Formula	Symmetry	System	Method	Formation energy [eV/atom]
Cu2Fe5(PO4)6	P-1	-	r2SCAN+U	-2.10
SrIn	R-3m	initialized in the CuPt-type phase	MS1	-0.22
Ti4Mo2Zn3C3	C2/c	-	r²SCAN	-0.49
Sc3Ir3Rh3AlGa2	Imm2	-	r2SCAN+SOC	-1.01
Sc12Co6Pd	Im-3	-	r²SCAN	-0.20
Ca2Ni3ZnSi4	P-4m2	-	r²SCAN	-0.56
Li2LaBiTe4	P2/m	-	PET-MAD-S 1.6 (machine-learned potential)	-1.10
RbLiCdO2	C2/m	-	MACE-MPA-0+D3(BJ) (machine-learned potential)	-1.50
Li3CaVN3	R-3	-	r²SCAN	-1.04
Ti4V3Fe5	Amm2	-	r²SCAN	-0.14
La2ScGe2	Immm	-	r²SCAN	-0.87
CrFe3Ni12	P4/mmm	-	r²SCAN	-0.09
Mn2GeC	P63/mmc	-	GGA-PBEsol	-0.13
Ca3Mg2Ga	Cmmm	-	GGA-PBEsol	-0.22
La3BiTe2	Immm	-	r2SCAN+rVV10	-1.68
C3H6Se	P2_1/c	-	rVV10	-0.10